Computed values

r²SCAN+rVV10 run on orthorhombic Sr₃AlAs₃ (strontium aluminum arsenide) in No. 64, (201) surface, outermost layer Sr, subsurface As, Sr, As, Al, Sr, As and Sr finished: theoretical surface band gap = 1.27 eV
DFT (r2SCAN) run on rhombohedral BiGaF₆ (bismuth gallium fluoride) in No. 148, (011̄2) surface, outermost layer F, subsurface 2 F finished: theoretical surface band gap = 5.28 eV
r²SCAN+rVV10 run on (101̄)-oriented monoclinic Sr₂AlGeP surface in No. 11, outermost layer Ge, subsurface Sr finished: theoretical surface band gap = 0.41 eV
DFT (r2SCAN) run on orthorhombic K₂BeF₄ (potassium beryllium fluoride) in No. 62, (010) surface, outermost layer F, subsurface K₂BeF₂ finished: theoretical surface band gap = 7.05 eV
r²SCAN+rVV10 run on SrLaPS in R3m, (11-20) surface, ending in SrLaPS over SrLaPS finished: theoretical surface band gap = 0.81 eV